{"compound": "monoclinic Zr₄Sr₄O₁₁", "space_group": "#6", "method": "r2SCAN", "dω/dP of the highest-frequency phonon [cm-1/GPa]": 6.7, "Grüneisen parameter of the highest-frequency mode": 1.18, "minimum Grüneisen coefficient of vibrational modes with wavenumbers of at least 50 cm-1": 0.4, "K0 [GPa]": 138}
{"compound": "tetragonal SnFe₂Cu₆S₈", "space_group": "#115", "method": "r2SCAN", "dω/dP of the highest-frequency phonon [cm-1/GPa]": 6.3, "Grüneisen parameter of the highest-frequency mode": 1.30, "minimum Grüneisen coefficient of vibrational modes with wavenumbers of at least 50 cm-1": -1.5, "K0 [GPa]": 77}
{"compound": "orthorhombic LaSi₃N₅", "space_group": "#19", "method": "r2SCAN", "dω/dP of the highest-frequency phonon [cm-1/GPa]": 5.7, "Grüneisen parameter of the highest-frequency mode": 0.82, "minimum Grüneisen coefficient of vibrational modes with wavenumbers of at least 50 cm-1": 0.16, "K0 [GPa]": 174}
{"compound": "L10 IrMn", "method": "r2SCAN", "dω/dP of the highest-frequency phonon [cm-1/GPa]": 2.3, "Grüneisen parameter of the highest-frequency mode": 2.13, "minimum Grüneisen coefficient of vibrational modes with wavenumbers of at least 50 cm-1": 1.98, "K0 [GPa]": 224}